At the r²SCAN level, Ir5Sn6Bi in I4mm shows a Bader partial charge averaged over Ir sites of -1.03 e, a Bader partial charge averaged over Sn sites of 0.78 e and a Bader partial charge averaged over Bi sites of 0.46 e.
According to r2SCAN+rVV10, CsBiZnTe3 in Cmcm has an occupied Zn 3d band center relative to the valence band maximum of -6.64 eV, a number of 5s electrons per tellurium atom in filled states of 1.9, an occupied Te 5s band center relative to the valence band maximum of -10.34 eV, a number of 5p electrons per tellurium atom in filled states of 4.8 and an occupied Te 5p band center relative to the valence band maximum of -1.71 eV.
At the optB86b-vdW level, ScHf4Ti in Amm2 ((100) biaxial strain, ε = -1.2%) shows a near-Fermi-level density of states (DOS, window half-width ≈ 0.2 eV) of 0.760 states/eV per atom.
At the GGA-PBEsol level, Ca incorporated on the Ba sublattice in BaNiO3 in P63mc (sublattice concentration 1/6) shows a substitution energy E_sub of 0.6 eV.